Simulation summary

MnSeO3 [Pnma] by DFT-r2SCAN (remark: not the ground state) -> total spin moment per formula unit 5.0 μB